crystal & space group & theory & result \\
\hline
monoclinic Sc4SbTe4 & C2/m, no. 12 & r²SCAN & volume of the conventional unit cell (Z = 2) 504.9 Å³; volume per atom 28.05 Å³ \\
tetragonal Ag5Cd4 & I4/mmm, no. 139 & PET-OMAD-S (machine-learned potential) & unit cell volume (Z = 2) 323.7 Å³ \\
SiSn & R3m & PET-OMat-S (machine-learned potential) & unit cell volume (hexagonal axes) 1511 Å³; number of atoms in the cell 54 \\
tetragonal Ir3Si2Al & P4/mmm, no. 123 & PET-OMAD-S (machine-learned potential) & volume of the conventional unit cell (Z = 1) 79.51 Å³; volume per atom 13.25 Å³ \\
orthorhombic Na4Be3Si3As2 & Pmm2, no. 25 & r2SCAN+rVV10 & cell volume (12 atoms) 231.8 Å³ \\
rhombohedral NaLiCaMgBr6 & R3, no. 146 & PBEsol & unit-cell volume (hexagonal axes) 809.5 Å³; number of atoms in the cell 30; volume per atom 26.98 Å³ \\
MgTaIr2 & P4/mmm & optPBE-vdW & cell volume V (4 atoms) 64.40 Å³ \\
trigonal RbTlMnBr6 & P-31c, no. 163 & r2SCAN+U+rVV10 & cell volume (18 atoms) 628.4 Å³ \\